DFT results

Formula	Space group	System	Functional	Remark	Result
β-WB	-	-	r²SCAN	-	Im ε<sub>inter</sub> at ħω = 3 eV 13; Im ε<sub>inter</sub> at ħω = 5 eV 13
tetragonal La<sub>2</sub>Ir<sub>3</sub>GaGe<sub>4</sub>	P-4m2	-	r²SCAN	-	formation energy from the elements -0.76 eV per atom
hexagonal Sr(BF<sub>4</sub>)<sub>3</sub> (10-10)	P6<sub>3</sub>/m	a half layer of F termination above a half layer of F and B	r²SCAN	The work function lies outside the usual range, so it may be wrong	work function 10.28 eV
Fm-3m Pd (111) deposited on P6<sub>3</sub>mc AlN (11-20)	-	-	r²SCAN+rVV10	-	shortest interatomic distance across the interface 2.10 Å; interface dipole potential 0.701 eV
orthorhombic perovskite BaTiO<sub>3</sub>	-	-	revTPSS	doubtful	orientationally averaged effective hole mass (harmonic average) 1.154 m₀
Zr2STe2Se	Cm	-	LDA	-	theoretical E<sub>gap</sub> 0.00 eV
Au2ScO4	C2/c	-	r²SCAN	-	elastic constant C<sub>44</sub> 23.5 GPa; elastic constant C<sub>55</sub> 64.9 GPa; elastic constant C<sub>66</sub> 62.9 GPa; elastic constant C<sub>15</sub> -30.1 GPa; elastic constant C<sub>25</sub> 3.1 GPa; elastic constant C<sub>35</sub> 3.3 GPa
tetragonal CoAu<sub>2</sub>Zn<sub>5</sub>	I4/mmm	-	r²SCAN	-	shear elastic modulus 36.8 GPa; E 100 GPa; Poisson's coefficient ν 0.37; ρ<sub>calc</sub> 11.3 g/cm³; bulk modulus −V(∂P/∂V) 124 GPa; A^U 4.5